Computed values

Crystal	Space group	System	Functional	Result
HfSe3	P21/m	-	r2SCAN+D3(BJ)	shear modulus (VRH average) 24.37 GPa; Hill-averaged Young's modulus 60.44 GPa; isotropic Poisson ratio (VRH) 0.240
MgPtAl	P6$_{3}$/mmc, #194	-	PET-OMat-S (machine-learned potential)	shear modulus (VRH average) 44.79 GPa; Hill-averaged Young's modulus 117.8 GPa; second-order elastic constant C$_{11}$ 219.2 GPa; second-order elastic constant C$_{12}$ 96.57 GPa; second-order elastic constant C$_{13}$ 66.27 GPa; second-order elastic constant C$_{33}$ 119.4 GPa
CaLa$_{2}$O$_{4}$	Fd$\bar{3}$m, #227	-	MACE-MPA-0+D3(BJ) (machine-learned potential)	shear modulus (VRH average) 38.42 GPa; Hill-averaged Young's modulus 100.9 GPa; second-order elastic constant C$_{11}$ 132.5 GPa; second-order elastic constant C$_{12}$ 68.82 GPa; second-order elastic constant C$_{44}$ 43.54 GPa; isotropic Poisson ratio (VRH) 0.313
BaAgGa$_{3}$	I4mm, #107	-	MACE-MPA-0 (machine-learned potential)	shear modulus (VRH average) 22.93 GPa; Hill-averaged Young's modulus 58.45 GPa; second-order elastic constant C$_{11}$ 69.48 GPa; second-order elastic constant C$_{12}$ 20.60 GPa; second-order elastic constant C$_{13}$ 35.30 GPa; second-order elastic constant C$_{33}$ 70.65 GPa
ScPtP	F-43m	-	WC	shear modulus (VRH average) 47.22 GPa; Hill-averaged Young's modulus 127.3 GPa; second-order elastic constant C$_{11}$ 182.2 GPa; second-order elastic constant C$_{12}$ 117.9 GPa; second-order elastic constant C$_{44}$ 61.13 GPa
NbCrB$_{3}$	Amm2, #38	1/1 SL	SevenNet-l3i5 (machine-learned potential)	shear modulus (VRH average) 124.8 GPa; Hill-averaged Young's modulus 325.1 GPa; maximum zone-centre phonon frequency ω$_{max}$ of the modelled cell 1004 cm-1; isotropic Poisson ratio (VRH) 0.303; isotropic aggregate V$_{P}$ 8.253 km/s; polycrystalline shear wave velocity 4.389 km/s
AlB$_{3}$Sb$_{3}$As	Cm, #8	-	PET-OMat-S (machine-learned potential)	shear modulus (VRH average) 55.79 GPa; Hill-averaged Young's modulus 136.7 GPa; maximum zone-centre phonon frequency ω$_{max}$ of the modelled cell 592.9 cm-1; alloy formation enthalpy from the Cm parent compounds AlB$_{3}$As$_{4}$ and AlB$_{3}$Sb$_{4}$ 11.35 meV atom⁻¹; isotropic Poisson ratio (VRH) 0.225; estimated Vickers hardness (empirical correlation) 8.424 GPa
BaPb$_{2}$Te$_{3}$	P$\bar{3}$m1, #164	-	PET-OMAD-S (machine-learned potential)	shear modulus (VRH average) 19.51 GPa; Hill-averaged Young's modulus 49.76 GPa; second-order elastic constant C$_{11}$ 61.39 GPa; second-order elastic constant C$_{12}$ 19.08 GPa; second-order elastic constant C$_{13}$ 29.98 GPa; second-order elastic constant C$_{33}$ 51.54 GPa
Al$_{3}$BN$_{2}$As$_{2}$	P3m1, #156	-	MACE-MPA-0 (machine-learned potential)	shear modulus (VRH average) 50.17 GPa; Hill-averaged Young's modulus 131.1 GPa; second-order elastic constant C$_{11}$ 168.8 GPa; second-order elastic constant C$_{12}$ 80.99 GPa; second-order elastic constant C$_{13}$ 74.56 GPa; second-order elastic constant C$_{33}$ 223.0 GPa
CsRb2GaF6	P-1	-	r2SCAN	shear modulus (VRH average) 7.18 GPa; Hill-averaged Young's modulus 20.08 GPa; maximum zone-centre phonon frequency ω$_{max}$ of the modelled cell 518.5 cm-1; alloy formation enthalpy from the P$\bar{1}$ parent compounds Rb$_{3}$GaF$_{6}$ and Cs$_{3}$GaF$_{6}$ 21.68 meV atom⁻¹; isotropic Poisson ratio (VRH) 0.399; isotropic aggregate V$_{P}$ 3.204 km/s
TlInSn$_{2}$Bi$_{2}$	Cm, #8	-	PET-OMat-S (machine-learned potential)	shear modulus (VRH average) 9.03 GPa; Hill-averaged Young's modulus 25.08 GPa; maximum zone-centre phonon frequency ω$_{max}$ of the modelled cell 91.33 cm-1; energy relative to the Pm ordering 0.745 meV atom⁻¹; isotropic Poisson ratio (VRH) 0.389; isotropic aggregate V$_{P}$ 2.366 km/s
KMgBO$_{3}$	C2/c, #15	-	PBEsol	shear modulus (VRH average) 40.91 GPa; Hill-averaged Young's modulus 103.5 GPa; isotropic Poisson ratio (VRH) 0.265; isotropic aggregate V$_{P}$ 6.623 km/s; polycrystalline shear wave velocity 3.747 km/s